Calculated properties

| Compound | Symmetry | Functional | Result |
|---|---|---|---|
| Nb5In | Cmmm | r2SCAN meta-GGA | field gradient Vzz (In) -5.53 ×10²¹ V/m²; field gradient's asymmetry (In) 0.80; quadrupole coupling size (In) 103 MHz; highest NQR line (In) 16.3 MHz |
| CdC12N2H10Br2 | P-1 | r2SCAN+rVV10 | field gradient Vzz (N) -6.79 ×10²¹ V/m²; field gradient's asymmetry (N) 0.18; quadrupole coupling size (N) 3.35 MHz; highest NQR line (N) 2.67 MHz; field gradient Vzz (Cd) -7.08 ×10²¹ V/m²; field gradient's asymmetry (Cd) 0.47 |
| BaPt2Ga2 | P21/c | r2SCAN meta-GGA | field gradient Vzz (Ba) 9.17 ×10²¹ V/m²; field gradient's asymmetry (Ba) 0.97; quadrupole coupling size (Ba) 52.3 MHz; highest NQR line (Ba) 30.0 MHz |
| SrCa3IrO6 | C2 | r2SCAN meta-GGA | field gradient Vzz (Sr) -5.41 ×10²¹ V/m²; field gradient's asymmetry (Sr) 0.64; quadrupole coupling size (Sr) 39.9 MHz; highest NQR line (Sr) 6.43 MHz |